Calculated properties

When rhombohedral BiInSi2Te6 [#146] (temperature: 900, bands: hse06, carriers: electrons, doping: 19) is calculated with strained cells' levels (r2SCAN, without spin-orbit coupling), the electrons' deformation potential is 0.9 eV.